Computed values

When FeCuSb (P4/nmm) is calculated with DFT-PBE, the cell volume (6 atoms) is 96.90 Å³.
When ruthenium molybdenum chloride (RuMoCl$_{6}$) (#155) is calculated with r2SCAN+U+rVV10, the cell volume (hexagonal axes) is 1118 Å³ and the number of atoms in the cell is 48.